Task: estimate the DFT (r2SCAN) result for Cu3Sn with Pd on 6 of 30 Cu sites and In on 2 of 10 Sn sites.
Answer: volume change on formation from the elements -9.62 %, energy of formation ΔEf -0.130 eV/atom and energy with respect to the most stable combination of other phases 0.061 eV/atom

Task: estimate the DFT (r2SCAN) result for crystalline Ag3Sn.
Answer: volume change on formation from the elements -5.20 %, energy of formation ΔEf -5.16 kJ/mol, energy with respect to the most stable combination of other phases -5.2 kJ/mol, Young's modulus 72.1 GPa, B0 89 GPa and modulus of rigidity 26 GPa

Q: What does DFT (r2SCAN) give for crystalline Pd2Al?
A: The volume change on formation from the elements is -5.98 %, the energy of formation ΔEf is -242.58 kJ/mol and the energy with respect to the most stable combination of other phases is -15.63 kJ/mol.

Q: What does DFT (r2SCAN) give for Cu3Sn with Co on 3 of 30 Cu sites and Zn on 5 of 10 Sn sites?
A: The volume change on formation from the elements is -6.44 %, the energy of formation ΔEf is -0.00174 eV/atom and the energy with respect to the most stable combination of other phases is 0.038 eV/atom.